First-principles data

According to r²SCAN, lithium thioindate (LiInS2) (space group Pna2_1, orthorhombic) has a unit cell volume of 366.4 Å³, a number of atoms in the cell of 16 and a volume per atom of 22.90 Å³.
According to GGA-PBEsol, Ca4Cu4As2BiSb (space group Imm2, orthorhombic) has a unit cell volume (24 atoms) of 512.3 Å³ and a volume per atom of 21.35 Å³.